Simulation summary

formula & symmetry & functional & net moment [μB/formula unit] \\
\hline
P$_2$H$_4$Cl$_2$ & Cm & r2SCAN+D4 & 0.00 \\
LaY2H6 & P-62m & DFT-r2SCAN & 0.00 \\